Calculations on ordered Na0.5Li0.5CoN (P-4m2, No. 115) with r2SCAN meta-GGA yield a volume of the conventional unit cell of 77.22 Å³ and a number of atoms in the cell of 6. Calculations on cubic Laves phase Au2Bi with r2SCAN+rVV10 yield a unit-cell volume of 508.1 Å³, a number of formula units Z of 8 and a volume per atom of 21.17 Å³. Calculations on HfTeS (Pnma) with r2SCAN meta-GGA yield a cell volume V (Z = 4) of 255.5 Å³. With r2SCAN meta-GGA, we obtain for Ba4Al3TiO4(PO4)4F4 (P-1, No. 2) a unit cell volume (Z = 1) of 451.4 Å³. With DFT (PBE), we obtain for TiOsP (P-62m, No. 189) a cell volume V of 126.2 Å³, a number of atoms in the cell of 9 and a volume per atom of 14.02 Å³. With r2SCAN meta-GGA, we obtain for Sr2Ni5Cu12 (R-3m, No. 166) a unit-cell volume (hexagonal axes) of 776.3 Å³, a number of atoms in the cell of 57 and a volume per atom of 13.62 Å³. With r2SCAN meta-GGA, we obtain for MoZrCrRu (P4mm, No. 99) a cell volume (Z = 1) of 61.88 Å³. With r2SCAN meta-GGA, we obtain for titanium(III) nitride (TiN) (P63/mmc, No. 194) a unit cell volume of 44.48 Å³ and a number of atoms in the cell of 4. With r2SCAN meta-GGA, we obtain for LuOsGe (P-62m, No. 189) a volume of the unit cell (9 atoms) of 155.2 Å³. Calculations on BeGeN2 (I-42d) with DFT (PBEsol) yield a volume of the conventional unit cell of 147.0 Å³ and a number of atoms in the cell of 16. Calculations on ilmenite zinc tin trioxide with DFT-LDA yield a unit cell volume (hexagonal axes, 30 atoms) of 331.6 Å³ and a volume per atom of 11.05 Å³. With r2SCAN meta-GGA, we obtain for MgZrTe2 (P63/mmc) a volume of the unit cell of 202.6 Å³ and a number of atoms in the cell of 8.